First-principles data

formula; space group; functional; result
monoclinic MnCrS2; P2; r²SCAN; "unit cell volume 263.0 Å³; number of atoms in the cell 16"
NaSnP; P63mc; r2SCAN+D3(BJ); "unit-cell volume (6 atoms) 149.4 Å³; volume per atom 24.89 Å³"
trigonal CoPdSb2; P-3m1; r2SCAN+rVV10; "volume of the unit cell (4 atoms) 72.87 Å³; volume per atom 18.22 Å³"
rhombohedral Li2Ga2TiGeO8; R3; r²SCAN; "unit cell volume (hexagonal axes) 1605 Å³; number of formula units Z 9"
monoclinic BaTiGeO5; C2/c; r²SCAN; "conventional cell volume (32 atoms) 435.8 Å³; volume per atom 13.62 Å³"
tetragonal Nb2Ge; I4/mcm; HSE06; "unit cell volume 202.0 Å³; number of atoms in the cell 12"
orthorhombic SnGe2Se2Te; Cmc21; HSE06; cell volume (Z = 4) 686.2 Å³
zinc-blende BeTe; -; AM05; "unit cell volume 177.8 Å³; number of formula units Z 4; volume per atom 22.22 Å³"
RbBF4; Cmcm; SevenNet-0+D3(BJ) (machine-learned potential); "conventional cell volume 432.3 Å³; number of atoms in the cell 24"
tetragonal Ta5WTe2; P4mm; r2SCAN+rVV10; "unit-cell volume (Z = 1) 162.2 Å³; volume per atom 20.28 Å³"
WMo3O8; Cmmm; PBE; "cell volume 269.9 Å³; number of atoms in the cell 24"
orthorhombic NaTlTa2O7; Imma; r2SCAN+rVV10; unit-cell volume (Z = 4) 563.6 Å³
double perovskite Ba2CoWO6; -; r2SCAN0; "volume of the unit cell (Z = 4) 527.6 Å³; volume per atom 13.19 Å³"
GaSn; P63/mmc; WC; unit cell volume (Z = 2) 96.34 Å³
YZr; Pm-3m; PBE; "volume of the conventional unit cell 54.10 Å³; number of atoms in the cell 2"
β-Na2S2; -; r2SCAN+rVV10; volume of the conventional unit cell (Z = 2) 172.2 Å³
monoclinic CuGaSSe; Cc; PET-OMat-S+D3(BJ) (machine-learned potential); cell volume V (Z = 4) 319.4 Å³
tetragonal SnSiGe2; P-4m2; GFN1-xTB (tight binding); "volume of the conventional unit cell 100.9 Å³; number of formula units Z 1"
wurtzite LiI; -; r2SCAN+rVV10; "unit cell volume 128.3 Å³; number of formula units Z 2; volume per atom 32.08 Å³"
orthorhombic YRhIr; Imma; r²SCAN; cell volume (Z = 4) 212.4 Å³
hexagonal CaIrB; P-6m2; r²SCAN; volume of the conventional unit cell (3 atoms) 50.28 Å³
cubic perovskite BaNbO3; Pm-3m; SCAN; "unit cell volume (Z = 1) 70.53 Å³; volume per atom 14.11 Å³"
orthorhombic ScGaTe3; Cmc21; r2SCAN+rVV10; "unit cell volume 622.7 Å³; number of atoms in the cell 20"
monoclinic SnGeSSe; Pm; rev-vdW-DF2; "unit-cell volume 192.8 Å³; number of formula units Z 2; volume per atom 24.10 Å³"
monoclinic RbAgBaI4; P21/m; r2SCAN+rVV10; "unit cell volume 583.8 Å³; number of atoms in the cell 14; volume per atom 41.70 Å³"
hexagonal ThCl3; P63/mmc; r2SCAN+rVV10; "conventional cell volume 260.0 Å³; number of formula units Z 2"
monoclinic NiCuSe2S2; P2/m; PBEsol; cell volume (6 atoms) 100.2 Å³
cubic ZrS2; Fd-3m; LDA; volume of the conventional unit cell (48 atoms) 1047 Å³
triclinic Zn4Si3GeO12; P-1; rigid-ion Morse (force field); "volume of the conventional unit cell 174.8 Å³; number of formula units Z 1"
monoclinic HfTiTa2Si8; P2; r²SCAN; "unit cell volume 176.4 Å³; number of formula units Z 1; volume per atom 14.70 Å³"
monoclinic Ag3AuTe2; Pc; r2SCAN+rVV10; conventional cell volume (Z = 2) 290.4 Å³
CsCl-type YRh; -; PET-MAD (a learned potential that was trained on r2SCAN), at its own relaxed structure and not DFT's; volume of the unit cell (2 atoms) 39.86 Å³